Computed values

Task: estimate the HSE06 + spin-orbit coupling result for holes in KGaH4 (space group Pnma).
Answer: thermopower S with 1e+18 carriers/cm³ at 300 K 669 μV K⁻¹, thermopower S with 1e+19 carriers/cm³ at 300 K 471 μV K⁻¹, thermopower S with 1e+20 carriers/cm³ at 300 K 278 μV K⁻¹ and thermopower S with 1e+21 carriers/cm³ at 300 K 112 μV K⁻¹

Task: estimate the r2SCAN result for CaZnSi (space group Pnma, no. 62).
Answer: modulus of the zinc nuclear quadrupole coupling e²Qq/h 13.9 MHz, max. NQR freq. (Zn) 4.16 MHz, principal EFG component Vzz at the Si site -1.42 ×10²¹ V/m² and asymmetry parameter η of the Si EFG tensor 0.95

Q: What does r2SCAN+rVV10 give for GdTeCl (space group P4/nmm)?
A: The hull distance is 0.0 meV/atom, the cohesive energy Ec is 4.82 eV per atom, the crystallographic density Dx is 6.91 g/cm^3 and the E_form (SOC) is -2.108 eV per atom.

Q: What does r2SCAN+U give for Co₂Ti₃V(PO₄)₆ (space group P1, no. 1)?
A: The hull distance is 16 meV/atom and the crystallographic density Dx is 3.35 g/cm^3.